HSE06 gives monoclinic AgCuZn4 (space group C2/m, monoclinic) (remark: doubtful: it relaxed to a cell whose proportions differ from the given one's by over 8%) a unit cell volume (Z = 2) of 174.8 Å³. PET-MAD-S 1.6 (machine-learned potential) gives orthorhombic InB4N5 (space group Imm2, orthorhombic) a unit cell volume (Z = 2) of 146.5 Å³. optB88-vdW predicts that RhCuAl2 (space group Fm-3m) has a volume of the unit cell (16 atoms) of 216.0 Å³. r2SCAN predicts that hexagonal TiWCo6 (space group P-6m2, hexagonal) has a unit cell volume (Z = 1) of 89.28 Å³. MACE-MPA-0 (machine-learned potential) gives ferrite (iron) a conventional cell volume of 23.80 Å³, a number of atoms in the cell of 2 and a volume per atom of 11.90 Å³. r2SCAN+U predicts that orthorhombic Cs2NiFeO4 (space group P2221, orthorhombic) has a volume of the conventional unit cell of 289.6 Å³, a number of atoms in the cell of 16 and a volume per atom of 18.10 Å³. PBEsol gives monoclinic Sc5O7 (space group C2/m, monoclinic) a unit cell volume (24 atoms) of 258.0 Å³. r2SCAN predicts that tetragonal Pt8Sn (space group I4/mmm, tetragonal) has a cell volume V of 283.3 Å³ and a number of atoms in the cell of 18. r2SCAN gives Mg2AsI (space group R3m) a unit cell volume (hexagonal axes) of 328.4 Å³ and a number of formula units Z of 3. r2SCAN predicts that tetragonal CaPd2In2 (space group P4/nmm, tetragonal) has a cell volume of 225.6 Å³ and a number of atoms in the cell of 10. r2SCAN predicts that trigonal La2Au4ZnSn (space group P-3m1, trigonal) has a unit cell volume (8 atoms) of 185.8 Å³. SevenNet-0 (machine-learned potential) predicts that hexagonal Ta2Nb2ZrMoN6 (space group P-6, hexagonal) has a cell volume of 143.6 Å³ and a number of atoms in the cell of 12. r2SCAN+rVV10 predicts that monoclinic ZrWTe4 (space group P2/m, monoclinic) has a volume of the unit cell of 166.0 Å³ and a number of formula units Z of 1. r2SCAN predicts that hexagonal ZrTiAsP (space group P63mc, hexagonal) has a conventional cell volume of 142.7 Å³ and a number of atoms in the cell of 8. SevenNet-0 (machine-learned potential) predicts that tetragonal ScIr2Ge (space group I4/mmm, tetragonal) has a cell volume V of 124.3 Å³ and a number of formula units Z of 2. r2SCAN+rVV10 gives monoclinic Sn2TeSe (space group Pm, monoclinic) a volume of the unit cell of 121.6 Å³ and a number of formula units Z of 1.